ReTiB2 (space group Amm2) was studied in AM05, where its unit cell volume (8 atoms) equals 78.21 Å³.